Calculated properties

Formula & Symmetry & Case & Method & Remark & Result \\
\hline
MnNi$_2$O$_{24}$P$_6$Ti$_3$ & R3 & calculated at 600 K & r2SCAN+U & - & cubic force at classical thermal amplitudes (% of harmonic) 18; percent of heat-carrying phonon scattering due to four-phonon processes 25; percent of lattice heat conduction due to interband phonon tunneling 58 \\
NbV$_3$Au$_2$ intermetallic & P$\bar{1}$ & - & DFT (PBEsol) & doubtful: the cell and its end members may not have kept one structure & energy relative to the composition-weighted average of V$_2$Au and Nb$_2$Au in their C2/m forms 16.85 meV/atom \\
Sr$_3$In$_2$Ga$_3$ intermetallic & Cmcm & - & DFT (r2SCAN) & - & R(450 nm) 59 %; R(550 nm) 58 %; R(633 nm) 56 %; R(650 nm) 55 % \\
Sc6Ga2N & Fm-3m & - & DFT (PBEsol) & - & cell volume per atom 18.2 Å3/atom \\
AsCl$_6$Cu$_2$Tl & R$\bar{3}$ & - & r2SCAN+rVV10 & - & hull distance 94 meV/atom; cohesive energy (E$_{coh}$) 2.93 eV/atom; mass per unit volume 4.00 g/cm3; SOC-corrected formation energy -0.757 eV/atom \\
lanthanum indium antimonide (La$_4$InSb$_2$) & I$\bar{4}$2d & (3 0 1) slab & r2SCAN+rVV10 & - & γ$_{surf}$ 0.98 J/m2 \\
MoSe$_6$Te$_2$W$_3$ & R3m & temperature: 300 & r2SCAN+rVV10 & - & r2SCAN BTE lattice thermal conductivity along c at room temperature 2.04 W/(m·K) \\
HfS$_2$Te$_2$Zr & C2/m & - & DFT (LDA) & - & density of states within about 0.2 eV of the Fermi energy 0.154 states/eV per atom \\